Calculated properties

With r2SCAN+rVV10, we obtain for La4SbTeSe2 (Imma, #74) a Se 4p-band center vs. EF (occupied states) of -4.46 eV.
Calculations on InSb3 (Cmcm, #63) with r2SCAN+rVV10 yield a Sb 5p-band center vs. EF (occupied states) of -2.82 eV.
With r2SCAN+rVV10, we obtain for La6As3TeS2 (C2/m) an As 4p-band center vs. EF (occupied states) of -2.57 eV, a number of electrons in occupied 5s states per Te atom of 1.5, a Te 5s-band center vs. EF (occupied states) of -12.08 eV, a number of electrons in occupied 5p states per Te atom of 4.3, a Te 5p-band center vs. EF (occupied states) of -3.84 eV and a number of electrons in occupied 3p states per S atom of 4.6.
Calculations on AgSnTeS4 (Imma, #74) with r²SCAN yield a Te 5s-band center vs. EF (occupied states) of -12.05 eV, a number of electrons in occupied 5p states per Te atom of 3.1, a number of electrons in occupied 3p states per S atom of 4.6 and a S 3p-band center vs. EF (occupied states) of -3.90 eV.
With r2SCAN+rVV10, we obtain for BaMnP2Se8 (P-3, #147) a Se 4p-band center vs. EF (occupied states) of -2.67 eV.
With r²SCAN, we obtain for Y6GeP2Se3 (C2/m) a P 3p-band center vs. EF (occupied states) of -3.33 eV, a number of electrons in occupied 4p states per Se atom of 4.7 and a Se 4p-band center vs. EF (occupied states) of -4.65 eV.
With r2SCAN+rVV10, we obtain for La8AuAs3Te4 (R-3m, #166) a Te 5p-band center vs. EF (occupied states) of -3.59 eV.
With r²SCAN, we obtain for Chevrel-phase BiMo6Se8 a Se 4p-band center vs. EF (occupied states) of -3.47 eV.